compound  space group  system  theory  remark  result
Ag3(AsO4)2  P2_1/c  -  DFT (r2SCAN)  -  elastic constant (C11) 116 GPa; elastic constant (C12) 56.8 GPa; elastic constant (C13) 58.2 GPa; elastic constant (C22) 99.6 GPa; elastic constant (C23) 59.4 GPa; elastic constant (C33) 105 GPa
Ti3WPd2  Cmmm  at 4.5 GPa  HSE12s+SOC  -  calculated band gap 0.00 eV
AgAl3  P2/c  -  DFT (r2SCAN)  -  states at the Fermi level per eV per atom of its element (Ag 4d) 0.077; states at the Fermi level per eV per atom of its element (Al 3p) 0.26
Ag2HfF6  P-62m  valence-band holes  r2SCAN with spin–orbit coupling  The holes are so heavy that they may hop rather than move in bands, which the calculation assumes  highest power factor over relaxation time (300 K) 8.4 ×10¹⁰ W/(m K² s); highest power factor over relaxation time (600 K) 10 ×10¹⁰ W/(m K² s); highest power factor over relaxation time (900 K) 9.9 ×10¹⁰ W/(m K² s)